Computed values

calcium magnesium sulfide (CaMg2S3) in P-3m1
functional: DFT-r2SCAN
unit-cell volume (Z = 1): 115.9 Å³

Ag5Sn2 intermetallic in P4/mmm
functional: optB86b-vdW
unit-cell volume: 142.8 Å³
number of formula units Z: 1

Al6NPAs4 in Pm
functional: GFN1-xTB (tight binding)
unit-cell volume (Z = 1): 235.9 Å³

CdCs2GeSO3 in P1
functional: DFT-HSE06
unit-cell volume (Z = 1): 183.0 Å³

BiIO6Se in P2_1/c
functional: r²SCAN+rVV10
unit-cell volume: 551.9 Å³
number of formula units Z: 4
volume per atom: 15.33 Å³

Gd2VO8As in I-4m2
functional: DFT-r2SCAN
unit-cell volume: 327.8 Å³
number of formula units Z: 2
volume per atom: 13.66 Å³

indium aluminum oxide (In3AlO6) in Cm
functional: MACE-MPA-0 (machine-learned potential)
unit-cell volume: 250.5 Å³
number of formula units Z: 2

GaGe2Br7 in P-1
functional: r²SCAN+D4
unit-cell volume: 655.0 Å³
number of atoms in the cell: 20

ZrSiO4 in Cmmm
functional: MACE-MPA-0+D3(BJ) (machine-learned potential)
unit-cell volume (Z = 2): 124.6 Å³

VMo2CrN4 in P-6m2
functional: DFT-PBEsol
unit-cell volume: 71.56 Å³
number of atoms in the cell: 8

Sc2ZnSiO6 in I4/m
functional: rigid-ion Morse (force field)
remark: doubtful: it relaxed to a cell whose proportions differ from the given one's by over 8%
unit-cell volume: 207.3 Å³
number of atoms in the cell: 20
volume per atom: 10.37 Å³

antiperovskite PbSr3O in Pm-3m
functional: DFT-PBE
unit-cell volume (5 atoms): 141.5 Å³

rock-salt ScN in Fm-3m
functional: DFT-r2SCAN
unit-cell volume (Z = 4): 91.04 Å³

titanium vanadium aluminum carbide (Ti5VAl2C4) in P3m1
functional: SevenNet-l3i5 (machine-learned potential)
unit-cell volume (12 atoms): 150.0 Å³

MgCeCu2 in P63/mmc
functional: DFT-r2SCAN
unit-cell volume: 152.4 Å³
number of formula units Z: 2
volume per atom: 19.05 Å³

Al3BP4 in Amm2
functional: DFT-PBEsol
unit-cell volume: 289.5 Å³
number of formula units Z: 2

Ni2AuPb intermetallic in Fm-3m
functional: BLYP
unit-cell volume: 274.0 Å³
number of atoms in the cell: 16

GdLuAu2 intermetallic in Fm-3m
functional: DFT-r2SCAN
unit-cell volume (16 atoms): 361.6 Å³

CaTi2O4-type Cr2MgO4
functional: LAK
unit-cell volume: 267.4 Å³
number of atoms in the cell: 28
volume per atom: 9.550 Å³

Nb2Co3Ni3 in C222
functional: DFT-PBEsol
unit-cell volume: 189.3 Å³
number of atoms in the cell: 16

sodium strontium gold phosphide (NaSrAu2P2) in P-3m1
functional: DFT-PBEsol
unit-cell volume: 129.7 Å³
number of formula units Z: 1

alpha-GeSe
functional: rev-vdW-DF2
unit-cell volume (Z = 4): 188.8 Å³
volume per atom: 23.59 Å³

cesium potassium silver antimonide (Cs3KAg2Sb2) in Pm
functional: DFT-r2SCAN
unit-cell volume (8 atoms): 324.5 Å³

Sn2HgBi2 intermetallic in I4/mmm
functional: PET-OMat-S (machine-learned potential)
unit-cell volume (10 atoms): 363.8 Å³

RbGeBr3 in R3c
functional: r²SCAN+rVV10
unit-cell volume (hexagonal axes): 1006 Å³
number of formula units Z: 6
volume per atom: 33.52 Å³

tin cadmium oxide (Sn7CdO8) in Cm
functional: rev-vdW-DF2
unit-cell volume: 555.8 Å³
number of formula units Z: 2

HfLiZn intermetallic in P-6m2
functional: MS0
unit-cell volume (Z = 1): 48.90 Å³

barium tin oxide (BaSnO2) in P2_1/c
functional: r²SCAN+rVV10
unit-cell volume (16 atoms): 310.1 Å³

BaAl2NbO6 in R32
functional: DFT-PBEsol
unit-cell volume (hexagonal axes): 324.5 Å³
number of atoms in the cell: 30

FeSn intermetallic in Cmmm
functional: DFT-PBEsol
unit-cell volume (12 atoms): 205.3 Å³
volume per atom: 17.11 Å³

NaTl in Fd-3m
functional: DFT-PBE
unit-cell volume (16 atoms): 454.3 Å³
volume per atom: 28.39 Å³

barium zirconium titanium oxide (Ba2ZrTiO6) in P4/mmm
functional: PW91
unit-cell volume: 141.6 Å³
number of formula units Z: 1